DFT results

Compound, Space group, Method, Superconducting transition temperature from anisotropic Eliashberg theory [K]
ZrAs, Fm-3m, anisotropic Eliashberg theory in PBEsol, 5.7